optB88-vdW run on rhombohedral Al3In2As4Sb [R3m] (remark: doubtful: it includes the strain energy of another functional's geometry) finished: formation energy = -0.34 eV/atom
HSE run on tetragonal Pd2SrSi2 [I4/mmm] (remark: doubtful: it includes the strain energy of another functional's geometry) finished: formation energy = -0.80 eV/atom